First-principles data

La3Se4 in I-43d
functional: r2SCAN+rVV10
principal EFG component V_zz at La: 4.61 10²¹ V/m²
lanthanum quadrupole asymmetry parameter: 0.00
frequency of the ¹³⁹La ±5/2 ↔ ±7/2 NQR transition: 4.92 MHz
magnitude of eQV_zz/h for ¹³⁹La: 22.97 MHz